We ran DFT-r2SCAN on Hf6VRh5 [Pmmn] and found that its volume magnetization μ0M is 0.14 T and its Fermi-level spin polarization is -23 %. When ordered AgAlTe1.5Se0.5 [C2, monoclinic] is calculated with DFT-HSE06, the calculated smallest direct gap is 2.07 eV, the calculated band gap with SOC is 1.91 eV and the calculated spin-orbit-corrected direct band-gap energy is 1.91 eV. When Pt2Zr4N [Fd-3m, cubic] is calculated with DFT-r2SCAN, the compression modulus is 183 GPa. We ran DFT-r2SCAN on Pd9V2Sb [P4/mmm, tetragonal] and found that its logarithmic derivative of the magnetic moment with respect to volume is 1.12 and its bulk modulus is 172 GPa. When ordered Mg0.2Zn0.8 [Cmcm, orthorhombic] is calculated with DFT-r2SCAN, the ε2^inter(3 eV) is 8.6 and the ε2^inter(5 eV) is 1.4. We ran DFT-r2SCAN on V3W3Al2 [Pmm2] and found that its closest V–V contact distance is 2.33 angstrom, its shortest V–W distance is 2.41 angstrom, its closest W–W contact distance is 2.49 angstrom, its shortest V–Al distance is 2.68 angstrom and its shortest W–Al distance is 2.71 angstrom. When HgGa4Bi4Te [R3m] is calculated with PET-OMat-S (machine-learned potential), the volume per atom is 34.5 Å3/atom. When MnTi [Pm-3m, cubic] is calculated with DFT-r2SCAN, the E_f is -0.12 eV atom⁻¹. We ran r2SCAN+rVV10 on iridium pentafluoride [C2/c, monoclinic] and found that its hole mass 3° off the c-axis is 2.7 m₀, its hole eff. mass (3° from bc-plane normal) is 26 m₀ and its mh* along b is 40 m₀. When SrGa3Ge [I4mm] is calculated with DFT-r2SCAN, the density of states at the Fermi level is 0.23 per eV per atom. When diffusion of the Ca_Al-Va_Al complex in aluminum arsenide (-4 charge state) is calculated with DFT-HSE06 (remark: The guest and the vacancy have formal charges of one sign, so they may repel, and be kept together only by the definition; In r2SCAN a form with the empty site further from the guest, or the host further rearranged, lies up to 0.1 eV below the lowest compact form; The r2SCAN search in 216 sites also met a path whose top is at only about 1.5 eV), the ΔEm for 3D migration is 1.87 eV. We ran DFT-r2SCAN on CuPdMg3 [Cmcm, orthorhombic] and found that its reflectivity for light of wavelength 450 nm is 66 %, its reflectivity for light of wavelength 550 nm is 69 %, its reflectivity for light of wavelength 633 nm is 70 % and its reflectivity for light of wavelength 650 nm is 71 %. When Sc2BaP2 [I4/mmm, tetragonal] is calculated with r2SCAN+rVV10, the ε1 at 633 nm is 7.0 and the imaginary relative permittivity (2nk) at 633 nm is 4.7. We ran r2SCAN with HSE06 band edges on a calcium antisite on the potassium site in KCa4B3O9 [Ama2, orthorhombic] (growth conditions giving the lowest defect formation energy) and found that its formation energy with the Fermi level at midgap is -0.27 eV. When GaCr4Mo [F-43m, cubic] is calculated with PBEsol+DMFT, the largest long-lived d-shell local moment in the paramagnetic state is 0.140 μB, the largest instantaneous d-electron local moment is 1.938 μB and the quasi-particle mass in units of the bare band mass is 1.232. We ran DFT-r2SCAN on In3Au3AgPd2 [P-62m, hexagonal] and found that its ρλ along the worst axis is 13.2 ×10⁻¹⁶ Ω m². When yttrium oxide [R-3c, rhombohedral] is calculated with an optimally tuned hybrid (PBE-based, with a spin-orbit correction), the calculated Eg,dir − Eg,fund (OT hybrid functional) is 0.10 eV. We ran an optimally tuned hybrid with spin-orbit coupling on calcite-type gallium borate (using the r²SCAN-relaxed structure) and found that its calculated smallest direct gap is 7.52 eV. When NiMgCa2Sr [P4/mmm, tetragonal] is calculated with DFT-r2SCAN, the unscreened intraband plasma energy is 3.31 eV, the minimum unscreened plasma energy over polarizations is 3.21 eV, the lowest-energy plasmon is 9.54 eV, the plasmonic FOM (−Re ε/Im ε) at 633 nm is 0.57, the solar energy absorption of an opaque layer is 40 % and the daylight transmittance of a 10 nm film is 42 %. We ran DFT-r2SCAN on Zr8O2N3 [C2/m, monoclinic] and found that its elastic modulus c11 is 320 GPa, its elastic modulus c12 is 102 GPa, its elastic modulus c13 is 129 GPa, its elastic modulus c22 is 336 GPa, its elastic modulus c23 is 121 GPa and its elastic modulus c33 is 321 GPa. We ran DFT-r2SCAN on CdSrPF [P4/nmm, tetragonal] and found that its CBM effective mass is 0.29 m₀. We ran DFT-HSE06 on zinc diffusing interstitially in β-silicon nitride [P63/m, hexagonal] (neutral) and found that its [0 0 1] migration barrier is 0.02 eV. When Ni3La2Ge [P-6m2, hexagonal] is calculated with DFT-r2SCAN, the logarithmic derivative of the magnetic moment with respect to volume is 2.89 and the bulk modulus is 90.2 GPa. We ran HSE06 + SOC on electrons as charge carriers in Rh3ScC [Pm-3m, cubic] and found that its thermopower S with 1e+18 carriers/cm³ at 900 K is 61 μV K⁻¹, its thermopower S with 1e+19 carriers/cm³ at 900 K is 57 μV K⁻¹, its thermopower S with 1e+20 carriers/cm³ at 900 K is 20 μV K⁻¹ and its thermopower S with 1e+21 carriers/cm³ at 900 K is -99 μV K⁻¹. When NiCoMg [Imma, orthorhombic] is calculated with DFT-r2SCAN, the volume magnetization μ0M is 0.61 T and the Fermi-level spin polarization is -39 %. We ran DFT-r2SCAN on PtRh2NiSc4 [R-3m, rhombohedral] and found that its elastic modulus c11 is 212 GPa, its elastic modulus c12 is 109 GPa, its elastic modulus c13 is 100 GPa, its elastic modulus c33 is 214 GPa, its elastic modulus c44 is 41.6 GPa and its elastic modulus c14 is -11.3 GPa. We ran DFT-r2SCAN on Al2AgCuO4 [R-3m, rhombohedral] (1/1 superlattice) and found that its volume per atom is 10.5 Å3/atom. When Co3SrO4 [Cmmm, orthorhombic] is calculated with WC, the total magnetic moment per atom is 0.63 μB per atom. When lithium thioindate [Fd-3m, cubic] is calculated with DFT-HSE06, the calculated Eg is 2.65 eV. Experiment gives LiInS2 (Pna21) a band gap of 3.59 eV (298 K). When NiMoAs [P-62m, hexagonal] is calculated with DFT-r2SCAN, the elastic modulus c11 is 334 GPa, the elastic modulus c12 is 180 GPa, the elastic modulus c13 is 170 GPa, the elastic modulus c33 is 310 GPa and the elastic modulus c44 is 90.6 GPa. We ran OFR2 on Rh2Si [Pnma] and found that its E_f is -0.69 eV atom⁻¹. We ran DFT-r2SCAN on AuSr2 [Pnma, orthorhombic] and found that its ε2^inter(3 eV) is 2.9 and its ε2^inter(5 eV) is 4.8.